Calculated properties

At the r2SCAN+U level, Fe4ZnCu3O12 (Im-3, no. 204) shows a L* of 58, a color coordinate a* of 3, a b* value of -5 and a CIELAB chroma of 6. At the r2SCAN meta-GGA level, Sn5Mg3 (Cmmm, no. 65) shows a L* of 92, a color coordinate a* of 2, a b* value of 1 and a CIELAB chroma of 2. At the r2SCAN+rVV10 level, La2PI2 (P-3m1, no. 164) shows a L* of 49, a color coordinate a* of -3, a b* value of -8 and a CIELAB chroma of 8. According to r2SCAN meta-GGA, Bi2InPd7As2 (C2/m, no. 12) has a L* of 85, a color coordinate a* of 0.00, a b* value of 4 and a CIELAB chroma of 4. According to r2SCAN meta-GGA, Nb4BC2 (Cmcm, no. 63) has a L* of 78, a color coordinate a* of 2, a b* value of 6 and a CIELAB chroma of 6. According to r2SCAN meta-GGA, Ir2ZrScCa (I-4m2, no. 119) has a L* of 74, a color coordinate a* of -1, a b* value of 5 and a CIELAB chroma of 5. At the r2SCAN+rVV10 level, Mg3InSe4 (P-43m) shows a L* of 44, a color coordinate a* of 1, a b* value of 0.00 and a CIELAB chroma of 1. According to r2SCAN meta-GGA, CaAgSi2 (Cmcm) has a L* of 70, a color coordinate a* of 1, a b* value of -1 and a CIELAB chroma of 1. At the r2SCAN meta-GGA level, SnInAg5 (P4/mmm, no. 123) shows a L* of 86, a color coordinate a* of 4, a b* value of 4 and a CIELAB chroma of 6. According to r2SCAN meta-GGA, Pd8Fe (I4/mmm, no. 139) has a L* of 87, a color coordinate a* of 0.00, a b* value of 3 and a CIELAB chroma of 3. At the r2SCAN meta-GGA level, L21 AlFeCo2 shows a L* of 86, a color coordinate a* of -10, a b* value of 9 and a CIELAB chroma of 14. At the r2SCAN meta-GGA level, TiCoPd2 (P4/mmm) shows a L* of 86, a color coordinate a* of -4, a b* value of 4 and a CIELAB chroma of 5. According to r2SCAN meta-GGA, HfNb2Pd9 (I4/mmm) has a L* of 78, a color coordinate a* of 1, a b* value of -4 and a CIELAB chroma of 5. According to r2SCAN meta-GGA, PtRh5Y6 (Cmmm, no. 65) has a L* of 73, a color coordinate a* of 7, a b* value of 15 and a CIELAB chroma of 16. At the r2SCAN meta-GGA level, Sr2PdPt3Zn4 (P-4m2) shows a L* of 83, a color coordinate a* of 0.00, a b* value of 10 and a CIELAB chroma of 10. According to r2SCAN meta-GGA, PdMg8Si2 (C2/m, no. 12) has a L* of 83, a color coordinate a* of 1, a b* value of -5 and a CIELAB chroma of 5. At the r2SCAN meta-GGA level, Zn3Ir2Sr (Cmcm, no. 63) shows a L* of 77, a color coordinate a* of -2, a b* value of 6 and a CIELAB chroma of 6. According to r2SCAN meta-GGA, AgSnGe2Se4 (Fmm2) has a L* of 76, a color coordinate a* of 2, a b* value of -4 and a CIELAB chroma of 4. At the r2SCAN+rVV10 level, Y6Sb3AsS2 (C2/m, no. 12) shows a L* of 63, a color coordinate a* of 3, a b* value of -4 and a CIELAB chroma of 6. At the r2SCAN meta-GGA level, Pd3Nb (P63/mmc, no. 194) shows a L* of 83, a color coordinate a* of 1, a b* value of 0.00 and a CIELAB chroma of 1. At the r2SCAN meta-GGA level, Hf2Ga2Al (Fdd2) shows a L* of 76, a color coordinate a* of 0.00, a b* value of 3 and a CIELAB chroma of 3. At the r2SCAN meta-GGA level, gamma-Cu3Sn (Fm-3m) shows a L* of 82, a color coordinate a* of -3, a b* value of -1 and a CIELAB chroma of 3. At the r2SCAN meta-GGA level, Zn3PtSc (P21/m, no. 11) shows a L* of 80, a color coordinate a* of 2, a b* value of 3 and a CIELAB chroma of 4. According to r2SCAN meta-GGA, Ga2RhCo (Fm-3m, no. 225) has a L* of 77, a color coordinate a* of 1, a b* value of 6 and a CIELAB chroma of 6. At the r2SCAN+rVV10 level, Ba2BiSe4 (Pbam) shows a L* of 54, a color coordinate a* of 0.00, a b* value of -12 and a CIELAB chroma of 12. According to r2SCAN meta-GGA, Ga3IrSc3Si2 (P-62m, no. 189) has a L* of 75, a color coordinate a* of 3, a b* value of -3 and a CIELAB chroma of 5. At the r2SCAN+rVV10 level, BiPb2Eu (P4/mmm, no. 123) shows a L* of 89, a color coordinate a* of -2, a b* value of 4 and a CIELAB chroma of 5. According to r2SCAN+rVV10, ScBiS2 (P3m1, no. 156) has a L* of 67, a color coordinate a* of -7, a b* value of 5 and a CIELAB chroma of 8. At the r2SCAN meta-GGA level, GaPtTi6 (Pm-3, no. 200) shows a L* of 82, a color coordinate a* of 4, a b* value of 9 and a CIELAB chroma of 10. According to r2SCAN meta-GGA, Mg2BaSi2 (P4/nmm, no. 129) has a L* of 73, a color coordinate a* of 1, a b* value of -4 and a CIELAB chroma of 4. According to r2SCAN meta-GGA, CuMgLa (C2/m, no. 12) has a L* of 82, a color coordinate a* of -4, a b* value of 5 and a CIELAB chroma of 7. According to r2SCAN meta-GGA, Hf3Sc2N4 (P-3m1, no. 164) has a L* of 68, a color coordinate a* of 0.00, a b* value of 15 and a CIELAB chroma of 15.